HSE06 run on monoclinic GaAl₃Sb₄ [Cc], Si_Al (site 1 of 3), 1 out of 12 finished: calculated widest gap near the Fermi level = 1.023 eV, calculated gap between filled and empty levels = 0.000 eV
SevenNet-l3i5 (machine-learned potential) run on cubic Ti₃Si [Pm3̄n], neutral V_Si, Si-rich environment, 32 atoms per supercell finished: formation energy = 3.96 eV
r²SCAN run on orthorhombic SmAuAl [Pnma] finished: elastic constant (C11) = 158 GPa, elastic constant (C12) = 52.8 GPa, elastic constant (C13) = 67.0 GPa, elastic constant (C22) = 165 GPa, elastic constant (C23) = 78.8 GPa, elastic constant (C33) = 136 GPa
r²SCAN+U run on trigonal BaSrNiF₆ [P3̄1c] finished: energy above hull = 110 meV/atom, density = 4.14 g/cm³
r²SCAN+rVV10 run on film of P2₁/m Zn₃Mo₂O₉(102̄) on I4̄2m Zr₃GeO₈(001) finished: work of separation = 1.02 J/m², shortest distance across = 2.00 Å, interface dipole = 0.20 eV
r²SCAN run on Hf2CBi [P63/mmc] finished: mean Bader charge (Hf) = 1.64 e, mean Bader charge (C) = -2.32 e, mean Bader charge (Bi) = -0.97 e
HSE06+SOC run on Sr3As4 [Fdd2] finished: undoped conductivity over relaxation time (600 K) = 0.00015 ×10¹⁸ per Ω m s, undoped conductivity over relaxation time (900 K) = 0.011 ×10¹⁸ per Ω m s
HISS run on Cu2MoBr6, sheet finished: calculated gap between filled and empty levels = 1.275 eV, largest spin moment on one atom = 1.687 μB
r²SCAN shifted to the HSE06 gap+SOC run on rhombohedral La₃BiTe₃ [R3̄] finished: calculated onset above band gap = 0.22 eV, onset of direct absorption at 10 per μm = 1.19 eV, direct absorption at 589 nm = 14 per μm, efficiency of an ideal solar cell 0.5 μm thick by direct absorption = 15.0 %
r²SCAN run on tetragonal Sr₂Sc₂Ge₂O [I4/mmm] finished: formation energy = -1.59 eV/atom
DD-RSH-CAM run on orthorhombic trilithium heptaphosphide [P2₁2₁2₁], O_P, 4a position with (x, y, z) = (0.03, 0.93, 0.23) (remark: further charges may be stable) finished: transition level above valence band (+1/-1) = 1.18 eV, transition level below conduction band (+1/-1) = 1.70 eV
r²SCAN+U run on SrCo2Fe(PO4)3 [Imma] finished: highest phonon frequency = 1172 cm-1, highest longitudinal phonon frequency at gamma = 1167 cm-1, mean phonon frequency = 466 cm-1, Debye temperature of the mean phonon frequency = 893 K, widest phonon gap = 210 cm-1, zero point energy = 86.6 meV/atom
r²SCAN run on monoclinic Na₂AcIrO₆ [P2₁/c] finished: volume = 13.8 Å³/atom
strained cells' levels (r²SCAN, without spin-orbit coupling) run on rhombohedral Sn₁₃Te₁₀S₃ [R3], temperature: 300, bands: hse06, carriers: holes, doping: 19 finished: holes' deformation potential = 4.4 eV
r²SCAN run on trigonal MnCo₃Al₂ [P3̄m1] finished: volume = 11.4 Å³/atom
r²SCAN run on monoclinic Co₂RhTe₆ [C2/m] finished: mean Bader basin volume (Co) = 12.5 Å³, mean Bader basin volume (Rh) = 17.7 Å³, mean Bader basin volume (Te) = 27.1 Å³
GW (G₀W₀@r²SCAN) run on trigonal MgCd₂Se₃ [P3m1] finished: calculated smallest direct gap = 2.062 eV
r²SCAN+rVV10 run on orthorhombic SnGe₄Te₅ [Immm] finished: states at the Fermi level = 0.007 per eV per atom
r²SCAN run on tetragonal Sn₄S₅ [I4/m], (110) in-plane biaxial strain of +1.2% finished: lowest optical phonon at the zone centre (negative if imaginary) = 38.61 cm⁻¹
r²SCAN run on tetragonal TiRh₄Al₃ [P4/mmm] finished: formation energy = -1.12 eV/atom
r²SCAN+SOC run on orthorhombic LaGaOSe₂ [Pca2₁], electron carriers finished: Seebeck coefficient at 600 K (doping 1e+18 per cm³) = -611 μV/K, Seebeck coefficient at 600 K (doping 1e+19 per cm³) = -413 μV/K, Seebeck coefficient at 600 K (doping 1e+20 per cm³) = -218 μV/K, Seebeck coefficient at 600 K (doping 1e+21 per cm³) = -71 μV/K
r²SCAN+rVV10 run on orthorhombic TeOF₂ [Pnna] finished: mean Bader basin volume (Te) = 17.1 Å³, mean Bader basin volume (O) = 14.8 Å³, mean Bader basin volume (F) = 14.8 Å³
PBEsol run on tetragonal CeCoNiAs₂ [P4/nmm] finished: lattice constant a = 4.128 Å, lattice constant c = 9.189 Å, density = 8.643 g/cm³, mean distance to the nearest neighbour = 2.485 Å
r²SCAN run on tetragonal MnRh₃Ga₄ [P4/mmm] finished: states at the Fermi level per eV per atom of its element (Mn 3d) = 0.43, states at the Fermi level per eV per atom of its element (Rh 4d) = 0.28, states at the Fermi level per eV per atom of its element (Ga 4s) = 0.046, states at the Fermi level per eV per atom of its element (Ga 4p) = 0.13
r²SCAN run on MgCd3(SeO3)4 [P-1] finished: bulk over shear modulus = 2.00, longitudinal sound speed = 4.08 km/s, transverse sound speed = 2.24 km/s, mean sound speed = 2.49 km/s, Debye temperature = 303 K, minimum lattice thermal conductivity = 0.79 W/(m K)
r²SCAN+U run on monoclinic Ba₄CuRe₂O₁₂ [C2/m] finished: Curie Weiss temperature = 2.0 K
r²SCAN run on tetragonal La₂MnPt₃Ga₄ [P4̄m2] finished: states at the Fermi level per eV per atom of its element (La 5d) = 0.87, states at the Fermi level per eV per atom of its element (La 4f) = 0.098, states at the Fermi level per eV per atom of its element (Mn 3d) = 0.52, states at the Fermi level per eV per atom of its element (Pt 5d) = 0.29, states at the Fermi level per eV per atom of its element (Ga 4s) = 0.039, states at the Fermi level per eV per atom of its element (Ga 4p) = 0.58
r²SCAN+rVV10 and r²SCAN run on AgCuGa2Te2Se2 [C2] finished: electron Frohlich coupling = 0.124, electron polaron binding = 3.2 meV, electron polaron mass = 0.080 m_e, hole Frohlich coupling = 0.312, hole polaron binding = 8.2 meV, mean longitudinal polar phonon = 26 meV
r²SCAN run on V4AlC2P [P-6m2], B substituting for C, 1 in 8 finished: lattice constant a = 2.986 Å, lattice constant c = 11.93 Å, mean distance from the doped site to its 6 nearest neighbours = 2.076 Å, change in volume per atom = 0.514 %
r²SCAN run on Hf5Fe4In [P4/mmm] finished: magnetic moment = 0.00 μB/atom
r²SCAN and r²SCAN+rVV10 run on BaY2S4 [Pnma] finished: static dielectric constant = 13.8
r²SCAN+rVV10 run on Ni2PTe2 [P63/mmc] finished: states at the Fermi level = 0.50 per eV per atom